First-principles data

Calculations on MgCo4Ga5 [P4/mmm] with r²SCAN (remark: metallic, and in good metals electrons carry most of the heat) yield a ratio of bulk modulus to shear modulus of 2.39, a longitudinal sound velocity v_L of 5.01 km s⁻¹, a transverse elastic wave velocity v_t of 2.60 km s⁻¹, an average sound speed v_avg of 2.91 km s⁻¹, a θ_D of 369 K and a κ_ph,min of 1.0 W/m-K.

With r2SCAN+U, we obtain for A-site-ordered perovskite Mn4Cu3GdO12 (remark: metallic, and in good metals electrons carry most of the heat) a ratio of bulk modulus to shear modulus of 2.03, a longitudinal sound velocity v_L of 7.42 km s⁻¹, a transverse elastic wave velocity v_t of 4.05 km s⁻¹, an average sound speed v_avg of 4.52 km s⁻¹, a θ_D of 633 K and a κ_ph,min of 1.9 W/m-K.

With r2SCAN+rVV10, we obtain for triclinic C30H32N2O2S2Si2 [P-1, #2] a ratio of bulk modulus to shear modulus of 3.08, a longitudinal sound velocity v_L of 3.51 km s⁻¹, a transverse elastic wave velocity v_t of 1.67 km s⁻¹, an average sound speed v_avg of 1.88 km s⁻¹, a θ_D of 256 K and a κ_ph,min of 0.80 W/m-K.

With r2SCAN+U+rVV10, we obtain for monoclinic copper cobalt fluoride CuCoF6 [C2/m, #12] a ratio of bulk modulus to shear modulus of 1.58, a longitudinal sound velocity v_L of 5.07 km s⁻¹, a transverse elastic wave velocity v_t of 2.97 km s⁻¹, an average sound speed v_avg of 3.29 km s⁻¹, a θ_D of 438 K and a κ_ph,min of 1.2 W/m-K.